Calculated properties

Within r²SCAN, Zn₅NiSc₆ (Cmmm) is found to have an Im ε_inter at ħω = 0.5 eV of 41, an Im ε_inter at ħω = 0.75 eV of 18, an Im ε_inter at ħω = 1 eV of 9.5, an Im ε_inter at ħω = 1.25 eV of 11, an Im ε_inter at ħω = 1.5 eV of 15 and an Im ε_inter at ħω = 2 eV of 14.
NaSi₆ (Cmcm) was studied in r²SCAN, where its Im ε_inter at ħω = 3 eV equals 15 and its Im ε_inter at ħω = 5 eV equals 13.
Within r²SCAN, Mg8In5Sn (I-4) is found to have an Im ε_inter at ħω = 3 eV of 6.6 and an Im ε_inter at ħω = 5 eV of 1.5.
Within r²SCAN, Al₃Sr₂Ge (R3̄m) is found to have an Im ε_inter at ħω = 0.5 eV of 45, an Im ε_inter at ħω = 0.75 eV of 40, an Im ε_inter at ħω = 1 eV of 48, an Im ε_inter at ħω = 1.25 eV of 40, an Im ε_inter at ħω = 1.5 eV of 39 and an Im ε_inter at ħω = 2 eV of 18.